We ran r²SCAN on Mn2Ca2N3 (C2/m) and found that its Ca 3d partial density of states at the Fermi level per eV per Ca atom is 0.032, its Mn 3d partial density of states at the Fermi level per eV per Mn atom is 0.26 and its N 2p partial density of states at the Fermi level per eV per N atom is 0.090.
When Au2CaSrP2 (P-3m1) is calculated with r²SCAN, the Sr 4d partial density of states at the Fermi level per eV per Sr atom is 0.074, the Ca 3d partial density of states at the Fermi level per eV per Ca atom is 0.039, the Au 5d partial density of states at the Fermi level per eV per Au atom is 0.011 and the P 3p partial density of states at the Fermi level per eV per P atom is 0.034.
When CaPtBr5 (C2/c) is calculated with r2SCAN+rVV10, the Ca 3d partial density of states at the Fermi level per eV per Ca atom is 0.003, the Pt 5d partial density of states at the Fermi level per eV per Pt atom is 0.31 and the Br 4p partial density of states at the Fermi level per eV per Br atom is 0.075.
When Fe2La3Si7 (Cmmm) is calculated with r²SCAN, the La 5d partial density of states at the Fermi level per eV per La atom is 0.33, the La 4f partial density of states at the Fermi level per eV per La atom is 0.073, the Fe 3d partial density of states at the Fermi level per eV per Fe atom is 0.78 and the Si 3p partial density of states at the Fermi level per eV per Si atom is 0.18.
We ran r²SCAN on PtMoHf2 (Fm-3m) and found that its Hf 5d partial density of states at the Fermi level per eV per Hf atom is 0.26, its Mo 4d partial density of states at the Fermi level per eV per Mo atom is 0.24 and its Pt 5d partial density of states at the Fermi level per eV per Pt atom is 0.30.
We ran r²SCAN on CuMg4Y (Pmma) and found that its Y 4d partial density of states at the Fermi level per eV per Y atom is 1.37 and its Cu 3d partial density of states at the Fermi level per eV per Cu atom is 0.047.
When TiHfTe3 (P21/m) is calculated with r2SCAN+rVV10, the Hf 5d partial density of states at the Fermi level per eV per Hf atom is 0.83, the Ti 3d partial density of states at the Fermi level per eV per Ti atom is 0.85, the Te 5s partial density of states at the Fermi level per eV per Te atom is 0.006 and the Te 5p partial density of states at the Fermi level per eV per Te atom is 0.098.
When PaLa2Na3Se6 (C2/m) is calculated with r2SCAN+rVV10, the La 5d partial density of states at the Fermi level per eV per La atom is 0.80, the La 4f partial density of states at the Fermi level per eV per La atom is 0.085, the Pa 6d partial density of states at the Fermi level per eV per Pa atom is 0.52, the Pa 5f partial density of states at the Fermi level per eV per Pa atom is 2.64 and the Se 4p partial density of states at the Fermi level per eV per Se atom is 0.062.
We ran r²SCAN on AuV8Nb3 (P3m1) and found that its Nb 4d partial density of states at the Fermi level per eV per Nb atom is 0.84, its V 3d partial density of states at the Fermi level per eV per V atom is 0.99 and its Au 5d partial density of states at the Fermi level per eV per Au atom is 0.29.
When RhCo2CaSi2 (Imma) is calculated with r²SCAN, the Ca 3d partial density of states at the Fermi level per eV per Ca atom is 0.16, the Co 3d partial density of states at the Fermi level per eV per Co atom is 0.76, the Rh 4d partial density of states at the Fermi level per eV per Rh atom is 0.45 and the Si 3p partial density of states at the Fermi level per eV per Si atom is 0.21.
We ran r²SCAN on CuZrHf4 (P4/mmm) and found that its Hf 5d partial density of states at the Fermi level per eV per Hf atom is 0.75, its Zr 4d partial density of states at the Fermi level per eV per Zr atom is 1.39 and its Cu 3d partial density of states at the Fermi level per eV per Cu atom is 0.088.
We ran r²SCAN on AlLa3Ge2 (Pnma) and found that its La 5d partial density of states at the Fermi level per eV per La atom is 0.80, its La 4f partial density of states at the Fermi level per eV per La atom is 0.062, its Al 3p partial density of states at the Fermi level per eV per Al atom is 0.17, its Ge 4s partial density of states at the Fermi level per eV per Ge atom is 0.014 and its Ge 4p partial density of states at the Fermi level per eV per Ge atom is 0.18.
We ran r²SCAN on PdCrLa2As2O2 (P-4m2) and found that its O 2p partial density of states at the Fermi level per eV per O atom is 0.024.
When IrNiFeTa (Pmmm) is calculated with r²SCAN, the Ta 5d partial density of states at the Fermi level per eV per Ta atom is 0.24, the Fe 3d partial density of states at the Fermi level per eV per Fe atom is 0.65, the Ni 3d partial density of states at the Fermi level per eV per Ni atom is 0.27 and the Ir 5d partial density of states at the Fermi level per eV per Ir atom is 0.21.
We ran r²SCAN on Ga11Ag3 (Cm) and found that its Ag 4d partial density of states at the Fermi level per eV per Ag atom is 0.045, its Ga 4s partial density of states at the Fermi level per eV per Ga atom is 0.061 and its Ga 4p partial density of states at the Fermi level per eV per Ga atom is 0.20.
We ran r²SCAN on Cu2Pd5Te (I4/mmm) and found that its Pd 4d partial density of states at the Fermi level per eV per Pd atom is 0.36, its Cu 3d partial density of states at the Fermi level per eV per Cu atom is 0.10, its Te 5s partial density of states at the Fermi level per eV per Te atom is 0.070 and its Te 5p partial density of states at the Fermi level per eV per Te atom is 0.25.
We ran r2SCAN+U on Fe2AgSr3O8 (Pmm2) and found that its Ag 4d partial density of states at the Fermi level per eV per Ag atom is 0.18, its Sr 4d partial density of states at the Fermi level per eV per Sr atom is 0.004, its Fe 3d partial density of states at the Fermi level per eV per Fe atom is 0.13 and its O 2p partial density of states at the Fermi level per eV per O atom is 0.12.
We ran r²SCAN on Ag3TiF8 (C222) and found that its Ag 4d partial density of states at the Fermi level per eV per Ag atom is 1.06, its Ti 3d partial density of states at the Fermi level per eV per Ti atom is 0.067 and its F 2p partial density of states at the Fermi level per eV per F atom is 0.17.
We ran r²SCAN on AlIrSc (Pnma) and found that its Sc 3d partial density of states at the Fermi level per eV per Sc atom is 0.63, its Ir 5d partial density of states at the Fermi level per eV per Ir atom is 0.31 and its Al 3p partial density of states at the Fermi level per eV per Al atom is 0.46.
We ran r²SCAN on In3Ni2Mg2 (C2/m) and found that its Ni 3d partial density of states at the Fermi level per eV per Ni atom is 0.32, its In 5s partial density of states at the Fermi level per eV per In atom is 0.039 and its In 5p partial density of states at the Fermi level per eV per In atom is 0.29.
When RuV8 (I4/mmm) is calculated with r²SCAN, the V 3d partial density of states at the Fermi level per eV per V atom is 1.24 and the Ru 4d partial density of states at the Fermi level per eV per Ru atom is 0.29.
When GaCr4S8 (F-43m) is calculated with r²SCAN, the Ga 4s partial density of states at the Fermi level per eV per Ga atom is 0.003, the Ga 4p partial density of states at the Fermi level per eV per Ga atom is 0.004, the Cr 3d partial density of states at the Fermi level per eV per Cr atom is 0.88 and the S 3p partial density of states at the Fermi level per eV per S atom is 0.68.
We ran r²SCAN on Cu5Gd (F-43m) and found that its Gd 5d partial density of states at the Fermi level per eV per Gd atom is 0.90, its Gd 4f partial density of states at the Fermi level per eV per Gd atom is 0.039 and its Cu 3d partial density of states at the Fermi level per eV per Cu atom is 0.13.
When CuYCaSi3 (Fmmm) is calculated with r²SCAN, the Ca 3d partial density of states at the Fermi level per eV per Ca atom is 0.31, the Y 4d partial density of states at the Fermi level per eV per Y atom is 0.91, the Cu 3d partial density of states at the Fermi level per eV per Cu atom is 0.094 and the Si 3p partial density of states at the Fermi level per eV per Si atom is 0.17.